DFT results

## In₄Co₄BiSb₃ [P-43m]
PBEsol+DMFT results
Sommerfeld constant: 16.97 mJ/(mol K²)

## PdCo8 [I4/mmm], +3% biaxial strain in the (001) plane
PBEsol+DMFT results
Sommerfeld constant: 210.69 mJ/(mol K²)

## LaNiSb [P6₃/mmc]
PBEsol+DMFT results
Sommerfeld constant: 3.468 mJ/(mol K²)

## Rh2Pd3 [R-3m], -0.8% uniaxial strain along [1-100]
PBEsol+DMFT results
Sommerfeld constant: 22.890 mJ/(mol K²)

## Ta₂NbAsP₂ [Amm2]
PBEsol+DMFT results
Sommerfeld constant: 2.592 mJ/(mol K²)

## PtNiSi4 [R-3m]
PBEsol+DMFT results
Sommerfeld constant: 4.380 mJ/(mol K²)

## SrCu₃O₄ [Cmmm], -1% uniaxial strain along [010]
PBEsol+DMFT results
Sommerfeld constant: 25.448 mJ/(mol K²)

## (11-20)-oriented PtNi₃Al₆ surface [P3m1], 6.1 Å film
PBEsol+DMFT results
Sommerfeld constant: 9.79 mJ/(mol K²)